Computed values

Ru2AuAl3 (Cmmm) | r²SCAN | spectral reflectance R(λ) at 450 nm 42 % | spectral reflectance R(λ) at 550 nm 48 % | spectral reflectance R(λ) at 633 nm 52 % | spectral reflectance R(λ) at 650 nm 51 %
Y3Mg2Cu3 (023) (Cmcm), slab: large | r²SCAN | Cl adsorption energy (r2SCAN) -3.40 eV | ΔE_OH* (r2SCAN) -2.87 eV | r²SCAN adsorption energy difference ΔE_Cl − ΔE_OH -0.531 eV
infinite-layer CaCuO2, +1.5% axial strain in the [110] direction | GGA-PBEsol | volume 12 Å^3/atom
Ti6Al2P (P-62m) | r²SCAN (remark: metallic, and in good metals electrons carry most of the heat) | κel at 300 K from the Wiedemann–Franz relation 20 W/(m·K) | K/μ 1.73 | longitudinal elastic wave velocity (vl) 7.45 km s⁻¹ | transverse acoustic velocity 4.25 km s⁻¹ | mean acoustic wave velocity 4.73 km s⁻¹ | TD 557 K | lower limit of lattice thermal conductivity 1.4 W/(m·K)
K3Tl3NiF8 (R-3m) | r2SCAN+U | in-plane (ab) electron effective mass 0.86 m_e | electron effective mass me* along the c direction 5.5 m_e
Sr3Sc4O9 (R3) | r²SCAN | formation energy -3.5 eV per atom
Be8CoIrAl2 (P-4m2), +0.5% axial strain in the [100] direction | GGA-PBEsol | volume 9 Å^3/atom
La8CoRu2 (C2/m) | r²SCAN | spectral width of the hyperbolic regime 0.00 eV | average interband ε₂ between 800 and 2500 nm 45
PdZrF6 (Fm-3m) | r²SCAN | ηQ(F) 0.00
Fe5Si3/β-Ga2O3(100) contact | r2SCAN with HSE06 band edges (remark: this method failed its lab check) | electron barrier height 0.09 eV | hole barrier height 4.10 eV
a-Zr0.5Bi0.3Pb0.2Ox | r2SCAN+rVV10 (remark: a learned potential made the glass) | harmonic cV at 100 K 0.148 kJ/(kg K) | harmonic cV at 150 K 0.207 kJ/(kg K) | harmonic cV at 200 K 0.251 kJ/(kg K) | harmonic cV at 250 K 0.282 kJ/(kg K) | harmonic cV at 300 K 0.303 kJ/(kg K) | harmonic cV at 400 K 0.330 kJ/(kg K)
SnGe5C2 (Pmm2) | r²SCAN | volume 18 Å^3/atom
Mn3CrO6 (R-3) | r2SCAN+U | u_rms of Mn along c at 298 K 0.067 angstrom | root-mean-square displacement of manganese perpendicular to the c axis at 298 K 0.067 angstrom | u_rms of Cr along c at 298 K 0.057 angstrom | root-mean-square displacement of chromium perpendicular to the c axis at 298 K 0.054 angstrom | u_rms of O along c at 298 K 0.070 angstrom | root-mean-square displacement of oxygen perpendicular to the c axis at 298 K 0.072 angstrom
BaPtZn4 (Pmma) | r²SCAN | interband ε2 at 3 eV 8.0 | interband ε2 at 5 eV 5.7
Ca2Au2Bi (Cmmm) | r2SCAN+rVV10 | ε′(633 nm) 1.9 | imaginary part of the dielectric function at 633 nm 11
Na7H5O (Cmcm) | r²SCAN | Vzz(O) -3.48 ×10²¹ V/m² | ηQ(O) 0.59 | magnitude of CQ(O) 2.15 MHz | highest ν_NQR(O) 0.610 MHz
Co4Ni3Pd (Amm2), double counting: fixed, bands: r2scan, kelvin: 600 | r2SCAN+DMFT at 600 K with a fixed double counting | magnetic-ion character at the poorer band edge in DMFT, set to 0 if gapless or if a wide band determines the gap 0.00 %
Ca–Mg metallic glass (55 at.% Ca and 45 at.% Mg) | r²SCAN (remark: a learned potential made the glass) | material density 1.63 g/cm3
Hf2Zr2C2SeS (P3m1), superlattice period 2 + 2 | PET-OMAD-S (machine-learned potential) | Hill shear modulus 108.7 GPa | VRH-averaged elastic modulus E 266.0 GPa | Poisson's ratio (Hill) 0.224 | longitudinal acoustic velocity (polycrystalline average) 5.765 km s⁻¹ | transverse elastic wave velocity in the polycrystal 3.439 km s⁻¹ | Debye temperature ΘD from the average sound velocity 457.2 K
KSr2O6I (R-3) | PBEsol+D3(BJ) | lowest optical phonon frequency at Γ (imaginary shown as negative) 94.13 cm^-1 | average high-frequency dielectric constant 3.370 | mean long-wavelength refractive index 1.836 | linear birefringence (e-ray index minus o-ray index) 0.006
Na2CrSnBr6 (P1) | r2SCAN+U+rVV10 | Cr 3d electron count per atom (filled states) 4.6 | occupied Cr 3d band center relative to the valence band maximum -2.08 eV | Sn 5s electron count per atom (filled states) 1.9 | occupied Sn 5s band center relative to the valence band maximum -5.74 eV | Sn 5p electron count per atom (filled states) 1.4 | Br 4p electron count per atom (filled states) 5.5
KSe3 (C2), n-type carriers | r2SCAN+SOC (remark: The undoped crystal's own electrons and holes change the coefficient by 10 μV/K or more up to 10¹⁸ per cm³ at 600 K and up to 10¹⁹ at 900 K, and the second set's often at heavier doping and lower temperature too. Those values hang on the gap, and on giving electrons and holes the same relaxation time. r2SCAN usually makes a gap too narrow. HSE06 gives these bands a gap of 1.12 eV) | Seebeck coefficient S at T = 600 K and doping concentration 1e+18 cm⁻³ -597 uV/K | Seebeck coefficient S at T = 600 K and doping concentration 1e+19 cm⁻³ -433 uV/K | Seebeck coefficient S at T = 600 K and doping concentration 1e+20 cm⁻³ -248 uV/K | Seebeck coefficient S at T = 600 K and doping concentration 1e+21 cm⁻³ -90 uV/K
hexagonal TaSi2(10-11) covered by TiSi2(010) [Cmcm] | r2SCAN+rVV10 | work of interfacial separation 3.33 J m-2 | shortest interfacial contact distance 2.36 angstrom | work function of TiSi2 minus that of TaSi2 -0.379 eV
Cd2Si2AsP3 (C2), point defect Nb_{Si} | r2SCAN with HSE06 band edges | ε(+/0) − Ev 0.77 eV | Ec − ε(+/0) 1.14 eV | ε(0/-) − Ev 1.56 eV | Ec − ε(0/-) 0.35 eV